DFT results

CuScSeTe (R3m) | MACE-MPA-0 (machine-learned potential) | cell volume (hexagonal axes, Z = 3) 327.8 Å³
GdRbSeTe (R3m) | r2SCAN+rVV10 | volume of the unit cell (hexagonal axes, Z = 3) 407.2 Å³
AlBi12O48Sc11 (C2) | r2SCANh | cell volume (144 atoms) 1774 Å³
ZrSe (Cmcm) | SevenNet-0 (machine-learned potential) | volume of the conventional unit cell (8 atoms) 164.4 Å³ | volume per atom 20.54 Å³
SnSi7 (R3m) | r2SCAN | cell volume V (hexagonal axes, 24 atoms) 523.0 Å³ | volume per atom 21.79 Å³
Zr3Pt4Ge4 (Immm) | r2SCAN | unit cell volume (Z = 2) 378.6 Å³
inverse Heusler Mn2RuSi (F-43m) | r2SCAN | unit cell volume (16 atoms) 195.0 Å³ | volume per atom 12.19 Å³
Al5As5InP (Cm) | r2SCAN+D4 | unit cell volume 552.9 Å³ | number of atoms in the cell 24
BCr3Ru3 (Fd-3m) | PBE | cell volume V 1391 Å³ | number of formula units Z 16
Cd4Hg2SSe4Te (Cm) | PBEsol | cell volume 688.6 Å³ | number of formula units Z 2 | volume per atom 28.69 Å³
hexagonal lanthanum oxysulphide | r2SCAN+rVV10 | volume of the unit cell (5 atoms) 98.30 Å³
CdLiRbSe2 (I-4m2) | r2SCAN | unit cell volume (10 atoms) 271.8 Å³ | volume per atom 27.18 Å³